First-principles data

crystal; space group; theory; remark; magnetic moment [μB/formula unit]
EuIr2P2; P3221; r2SCAN; -; 0.00
TiFeO3; No. 160; vdW-DF-C09; -; 0.00
Rb2Hg3Te4; No. 72; r²SCAN+rVV10; -; 0.00
Li4PdHg2Cd; No. 160; r2SCAN; -; 0.00
Heusler Mn2VAl; No. 225; HSE06+D3; -; 4.69
YScCuZn; No. 129; r2SCAN; -; 0.00
SrEuIr4Ge4; No. 65; HISS; another spin order may be lower; 7.06
Cu21OTe16; Pm; r2SCAN; -; 0.00